NaErTi2O6 (Pmc2_1) / r2SCAN, static, by perturbation theory / largest static nonlinear optical coefficient d for parallel polarisations 17.20 pm/V / static Kurtz–Perry effective NLO coefficient dKP 8.53 pm/V
Bi2TiO5 (C2/c) / r2SCAN / highest polar LO phonon frequency 818 cm^-1
Na2Cu4S3 (C2/m), Na-on-Cu antisite defect, site 4i at 0.47 0 0.87, in the growth that favours it most / r2SCAN with HSE06 band edges / formation energy at the VBM for charge state 0 1.08 eV / formation energy at the VBM for charge state -2 3.04 eV
NaMgAuTe2 (P2/c) / r2SCAN+rVV10 / distance to the convex hull 47 meV atom⁻¹ / cohesion energy 3.08 eV/atom / D_calc 5.77 g/cm3 / SOC-corrected formation energy -0.709 eV/atom
nickel metaborate (NiB2O4) (C2/c) / r2SCAN+U / mean atomic volume 7.7 Å³ per atom
beta-calcium nitride / r2SCAN+SOC (remark: The undoped crystal's own electrons and holes change the coefficient by 10 μV/K or more up to 10¹⁸ per cm³ at 900 K, and the second set's often at heavier doping and lower temperature too. Those values hang on the gap, and on giving electrons and holes the same relaxation time. r2SCAN usually makes a gap too narrow. HSE06 gives these bands a gap of 1.72 eV) / intrinsic a-axis thermopower at 900 K -523 uV/K / intrinsic Seebeck coefficient along the c axis at 900 K -564 uV/K
SnSi3 (P-6m2) / PBEsol / elastic-constant Debye temperature TD 382.5 K
BaAg2O4 (I4_1/a) / HSE06 / computed Eg (direct) 2.51 eV / computed SOC-corrected band gap 2.46 eV
Ag2Ga2TeS3 (C2) / r2SCAN+rVV10 / mean atomic volume 23.1 Å³ per atom
Zr3Co2Ir (Cmmm) / r2SCAN / nearest-neighbour Zr–Co distance 2.78 Å / nearest-neighbour Zr–Ir distance 2.81 Å
Ag2SO3 (P21/c), N on O's site, site 4e at 0.16 0.62 0.13, in the growth that favours it most / r2SCAN with HSE06 band edges / defect formation energy E^f for a mid-gap Fermi level 2.54 eV
CoCu4Al2 (R-3m) / PBEsol / mean atomic volume 12.1 Å³ per atom
Cu3Au-type TaIr3, at 600 K / r2SCAN / 100 × F_cubic/F_harmonic at classical thermal displacements 17 / percentage contribution of four-phonon processes to the scattering of heat-carrying phonons 37 / percentage contribution of tunneling to thermal conductivity 1
ZrRhSi3 (Cmmm) / r2SCAN / nearest-neighbour Rh–Si distance 2.27 Å / nearest-neighbour Zr–Si distance 2.92 Å
Mo3S3Se2Te (P3m1), +0.8% uniaxial strain along [1-100] / rVV10 / ΔE vs. the undeformed cell 0.606 meV atom⁻¹ / σ (uniaxial, tension positive) 1.188 GPa
RbTl4Br2Cl3 (Immm) / r2SCAN+rVV10 shifted to the HSE06 gap / photon energy at which the direct absorption coefficient reaches 1 μm⁻¹ 3.35 eV / computed E_onset − Eg 0.04 eV / photon energy at which the direct absorption coefficient reaches 10 μm⁻¹ 3.95 eV / 589 nm absorption coefficient due to k-conserving transitions 0.00 per μm / η_max of an ideal 0.5 μm thick solar cell (direct transitions only) 2.0 %